DFT results

perturbation theory (r2SCAN) run on Cu2PdTe4W (#111), temperature: 300, bands: hse06, carriers: electrons, doping: 19 finished: high-frequency dielectric constant used as input to AMSET = 10.5